DFT results

[DFT (PBEsol)] Ti2ZnIn [P4/mmm]: conventional cell volume (Z = 1) = 66.48 Å³
[r2SCAN meta-GGA] tetragonal La3Mg4Y [P4/mmm]: cell volume (Z = 1) = 243.6 Å³, volume per atom = 30.46 Å³
[r2SCAN meta-GGA] monoclinic CoRhIr2 [Cm]: unit-cell volume = 107.1 Å³, number of formula units Z = 2
[r2SCAN meta-GGA] monoclinic Na2Ga2O2SSe [Pm]: volume of the unit cell = 152.9 Å³, number of formula units Z = 1, volume per atom = 19.11 Å³
[PBE+D3(BJ)] NbWSe4 [P-6m2]: unit cell volume = 122.9 Å³, number of atoms in the cell = 6
[DFT (PBEsol)] monoclinic NbWGe2Si2 [C2/m]: cell volume V = 175.8 Å³, number of formula units Z = 2
[r2SCAN+rVV10] BaReO3Cl3 [Cc]: unit-cell volume = 713.9 Å³, number of formula units Z = 4
[r2SCAN+rVV10] SnGeTeI2 [P3m1]: volume of the unit cell (Z = 1) = 171.9 Å³, volume per atom = 34.39 Å³
[CHGNet 0.3.0 (machine-learned potential)] hexagonal LaIr5 [P6/mmm]: conventional cell volume (6 atoms) = 109.0 Å³, volume per atom = 18.16 Å³
[r2SCAN meta-GGA] Zn4InAlAs2Se4 [C2]: unit cell volume (24 atoms) = 570.0 Å³, volume per atom = 23.75 Å³
[DFT-LDA] orthorhombic WTa3C4 [Amm2]: unit cell volume = 213.0 Å³, number of atoms in the cell = 16, volume per atom = 13.31 Å³
[r2SCAN meta-GGA] tetragonal Al3BiTe2 [I4/mmm]: conventional cell volume (Z = 2) = 302.7 Å³